DFT results

## Cd4OS3 (space group Pmn21), N on S's site, site 4b at 0.25 0.33 0.11
HSE06 results
trap level E_t − E_v (0/1-): 0.90 eV
trap depth E_c − E_t (0/1-): 0.87 eV

## Ge2S4Si (space group P21/c), sulfur-on-germanium antisite defect, on the 4e position, fractional coordinates 0.03, 0.17, 0.28
DD-RSH-CAM results
trap level E_t − E_v (2+/0): 0.70 eV
trap depth E_c − E_t (2+/0): 2.69 eV
trap level E_t − E_v (0/2-): 1.74 eV
trap depth E_c − E_t (0/2-): 1.65 eV

## BiO6ScSr2 (space group P21/c), nitrogen on the oxygen site, on the 4e position, fractional coordinates 0.33, 0.21, 0.04
HSE06 results
trap level E_t − E_v (3+/2+): 1.08 eV
trap depth E_c − E_t (3+/2+): 2.62 eV
trap level E_t − E_v (0/1-): 2.25 eV
trap depth E_c − E_t (0/1-): 1.45 eV

## Rb2Te3 (space group Pnma), hydrogen in an interstitial position
HSE06 results
remark: further charges may be stable
trap level E_t − E_v (1+/1-): 0.59 eV
trap depth E_c − E_t (1+/1-): 0.79 eV

## MoSe16W7 (space group P-6m2), selenium-on-tungsten antisite defect, 3k position, fractional coordinates 0.83, 0.17, 0.5
HSE06 results
trap level E_t − E_v (1+/0): 0.06 eV
trap depth E_c − E_t (1+/0): 1.42 eV
trap level E_t − E_v (0/1-): 0.85 eV
trap depth E_c − E_t (0/1-): 0.63 eV

## 4H-CSi (space group P63mc), oxygen-vacancy pair (O_i–v_Si)
r2SCAN results
remark: v_Si–O_i(-2) can rearrange into a lower defect; v_Si–O_i can rearrange into a lower defect
trap level E_t − E_v (1-/2-): 2.26 eV

## beta-Ga2O3 (space group C2/m), sulfur on the oxygen site
PBE0 results
trap level E_t − E_v (2+/0): 1.94 eV

## BiO3Y3 (space group C2/m), missing oxygen atom, lattice site 4i, frac. coords [0.34, 0, 0.99]
HSE06 results
remark: further charges may be stable
trap level E_t − E_v (0/1-): 0.41 eV
trap depth E_c − E_t (0/1-): 0.30 eV
trap level E_t − E_v (1-/2-): 0.47 eV
trap depth E_c − E_t (1-/2-): 0.24 eV

## BO3Sm (space group P-1), zirconium on the samarium site, lattice site 2i, frac. coords [0.44, 0.22, 0.81]
r²SCAN with HSE06 band edges results
remark: 4f levels left out
trap level E_t − E_v (1+/0): 4.99 eV
trap depth E_c − E_t (1+/0): 1.98 eV
trap level E_t − E_v (2-/3-): 6.02 eV
trap depth E_c − E_t (2-/3-): 0.94 eV

## H5PdRb3 (space group P4/mbm), palladium self-interstitial
r²SCAN with HSE06 band edges results
remark: further charges may be stable
trap level E_t − E_v (2+/1+): 0.46 eV
trap depth E_c − E_t (2+/1+): 3.35 eV
trap level E_t − E_v (1+/0): 0.89 eV
trap depth E_c − E_t (1+/0): 2.92 eV

## Al4CaS7 (space group Pmn21), hydrogen in an interstitial position
DD-RSH-CAM results
trap level E_t − E_v (1+/1-): 3.11 eV
trap depth E_c − E_t (1+/1-): 2.39 eV

## melt-quenched amorphous HfO (atomic ratio Hf:O = 33.3:66.7), magnesium on the hafnium site, averaged over sites
HSE06 results
remark: this method failed its lab check; a learned potential made the glass
trap level E_t − E_v (1-/2-): 1.32 eV
trap depth E_c − E_t (1-/2-): 4.30 eV